First-principles data

LaYO3 (space group R-3)
functional: HSE06+BSE
remark: doubtful
exciton binding energy (lowest direct state): 0.713 eV
energy of the lowest optically active exciton: 5.146 eV
refractive index n at 589 nm with electron-hole interaction: 2.127

Y4CO3 (space group P2/c, #13)
functional: DFT (r2SCAN)
ρλ product along the least favorable axis: 19.0 ×10⁻¹⁶ Ω m²

silver mercury iodide (AgHgI2) (space group P-1, #2)
functional: r2SCAN+rVV10
elastic constant C44: 7.6 GPa
elastic constant C55: 8.1 GPa
elastic constant C66: 10.4 GPa
elastic constant C14: -0.5 GPa
elastic constant C15: -0.5 GPa
elastic constant C16: 3.0 GPa

ZrNiRhPd intermetallic (space group Pmmm, #47)
functional: DFT (r2SCAN)
μ_0M: 0.11 T
Fermi-level spin polarization: -69 %

zinc platinum iridium oxide (ZnPtIrO6) (space group P-31c, #163), at 300 K
functional: DFT (r2SCAN)
median phonon mean free path for heat conduction: 27 nm
median v_g (heat carriers): 2.4 km s⁻¹
median lifetime of the phonons responsible for heat conduction: 9.2 ps

potassium strontium carbonate fluoride (KSr(CO3)F) (space group P-6m2, #187)
functional: DFT (r2SCAN)
shear elastic modulus: 23.8 GPa
E-modulus: 61.7 GPa
Poisson ratio: 0.29
crystallographic density D_x: 3.04 g/cm³
bulk modulus under hydrostatic loading: 49.9 GPa
universal elastic anisotropy index: 0.77

Zn2Si2AsP3 (space group C2, #5), (20-1) surface
functional: DFT (r2SCAN)
surface energy per unit area: 1.02 J/m^2

RhPtGaAl (space group P4mm)
functional: DFT (r2SCAN)
4d-projected local density of states at the Fermi level per eV per rhodium atom: 0.65
5d-projected local density of states at the Fermi level per eV per platinum atom: 0.22
4s-projected local density of states at the Fermi level per eV per gallium atom: 0.057
4p-projected local density of states at the Fermi level per eV per gallium atom: 0.23
3p-projected local density of states at the Fermi level per eV per aluminum atom: 0.20

AgZn2Al (space group Pmmm)
functional: DFT (r2SCAN)
formation enthalpy: 0.00 eV atom⁻¹

LuSeO3F (space group P21/m, #11), (010) surface, 6.9 Å film
functional: HISS
calculated bandgap: 6.57 eV

WS0.75Se1.25 (space group P63/mmc), random alloy
functional: hybrid DFT (HSE06)
calculated E_g (with SOC): 1.48 eV
calculated minimum direct energy gap: 2.04 eV
calculated bandgap bowing coefficient b: -0.01 eV

SrPt2InSn intermetallic (space group P21/m, #11)
functional: DFT (r2SCAN)
lightness (L*): 84
a*: -2
CIELAB b*: 9
chroma C*: 9

fcc Ni(111) on rhombohedral Y6WO12(10-11)
functional: r2SCAN+rVV10 with HSE06 band edges
remark: this method failed a lab check: a barrier's change between two metals on one substrate
n-type barrier height: 0.69 eV
p-type barrier height: 3.73 eV

lithium zinc germanate (Li2ZnGeO4) (space group Pmn21, #31)
functional: hybrid DFT (HSE06)
ε_∞: 2.96
index of refraction: 1.72
double refraction: 0.071
sub-bandgap reflectance: 0.070
α_el: 8.08 Å³ per formula unit

barium palladium platinum phosphide (Ba2Pd6PtP) (space group C2/m, #12)
functional: DFT (r2SCAN)
450 nm reflectance: 50 %
550 nm reflectance: 51 %
633 nm reflectance: 51 %
650 nm reflectance: 51 %

lanthanum gold zinc silicide (La2Au3ZnSi4) (space group P-4m2, #115)
functional: DFT (r2SCAN)
real part ε_1 of the complex permittivity for 633 nm light: 5.4
imaginary part of the relative permittivity at 633 nm: 19